| Compound | Symmetry | System | Theory | Remark | Result |
|---|---|---|---|---|---|
| zincblende boron arsenide | - | C_{As}–C_{As} pair | HSE06 hybrid DFT | - | association energy (positive means attraction) for C_{As}⁻ + C_{As}⁻ + 2 h⁺ ⇌ (C_{As}–C_{As})⁰ 0.03 eV; association energy (positive means attraction) for C_{As}⁻ + C_{As}⁻ ⇌ (C_{As}–C_{As})²⁻ -0.73 eV |
| InGaZnO4 | P2/m | Ga on Zn's site next to W on In's site, an ordered alloy | PBE0 | Ga_Zn–W_In(+4) may not be converged; W_In(+3) may not be converged | association energy (positive means attraction) for Ga_{Zn}⁺ + W_{In}³⁺ ⇌ (Ga_{Zn}–W_{In})⁴⁺ -0.73 eV |
| ordered Hf₀.₅Zr₀.₅O₂ | #7 | V_{O}–Hᵢ pair, an ordered alloy | HSE06 hybrid DFT | the atom fills the vacancy | association energy (positive means attraction) for V_{O}⁰ + Hᵢ⁺ ⇌ (V_{O}–Hᵢ)⁺ 2.55 eV |
| zincblende Si₀.₅Ge₀.₅ | - | P_{Ge}–V_{Ge} pair, an ordered alloy | HSE06 hybrid DFT | P_Ge–v_Ge(-1) can rearrange into a lower defect; the host may rearrange around P_Ge–v_Ge(-1); P_Ge–v_Ge can rearrange into a lower defect; v_Ge(-2) can rearrange into a lower defect | association energy (positive means attraction) for P_{Ge}⁺ + V_{Ge}²⁻ ⇌ (P_{Ge}–V_{Ge})⁻ 1.13 eV |
| cubic calcium fluoride (CaF₂) | #225 | V_{Ca}–V_{Ca} pair | PBE0 | the host may rearrange around v_Ca–v_Ca(-1); the host may rearrange around v_Ca(0) | association energy (positive means attraction) for V_{Ca}⁻ + V_{Ca}⁰ ⇌ (V_{Ca}–V_{Ca})⁻ 1.41 eV |
| monoclinic hafnia | #14 | Ba_{Hf}–V_{O} pair | PBE0 | - | association energy (positive means attraction) for Ba_{Hf}²⁻ + V_{O}²⁺ ⇌ (Ba_{Hf}–V_{O})⁰ 2.96 eV; association energy (positive means attraction) for Ba_{Hf}²⁻ + V_{O}⁺ ⇌ (Ba_{Hf}–V_{O})⁻ 1.91 eV; association energy (positive means attraction) for Ba_{Hf}²⁻ + V_{O}⁰ ⇌ (Ba_{Hf}–V_{O})²⁻ 0.77 eV; association energy (positive means attraction) for Ba_{Hf}²⁻ + V_{O}⁻ ⇌ (Ba_{Hf}–V_{O})³⁻ 0.50 eV |
| hexagonal lanthana | - | Si_{La}–Si_{La} pair | PBE0 | - | association energy (positive means attraction) for Si_{La}⁺ + Si_{La}⁺ ⇌ (Si_{La}–Si_{La})²⁺ -0.10 eV; association energy (positive means attraction) for Si_{La}⁻ + Si_{La}⁺ ⇌ (Si_{La}–Si_{La})⁰ 0.69 eV |
| 4H-silicon carbide | - | As_{Si}–V_{C} pair | r2SCAN meta-GGA | - | association energy (positive means attraction) for As_{Si}⁺ + V_{C}²⁺ ⇌ (As_{Si}–V_{C})³⁺ -0.18 eV; association energy (positive means attraction) for As_{Si}⁺ + V_{C}⁺ ⇌ (As_{Si}–V_{C})²⁺ 0.74 eV; association energy (positive means attraction) for As_{Si}⁺ + V_{C}⁰ ⇌ (As_{Si}–V_{C})⁺ 1.67 eV; association energy (positive means attraction) for As_{Si}⁺ + V_{C}⁻ ⇌ (As_{Si}–V_{C})⁰ 2.30 eV; association energy (positive means attraction) for As_{Si}⁺ + V_{C}²⁻ ⇌ (As_{Si}–V_{C})⁻ 2.62 eV |